First-principles data

tetragonal B1 Na2 Pt2 (P4/mbm, tetragonal)
functional: r2SCAN
volume: 16.0 Å³ per atom

MgHf2Ni9 (P4/mmm)
functional: r2SCAN
magnetisation: 0.099 T
spin polarisation at Fermi level: -71 %